DD-r²SCANH gives KNaMnH6 (space group F-43m) (remark: another spin order may be lower) a magnetic moment of 3.00 μB/formula unit.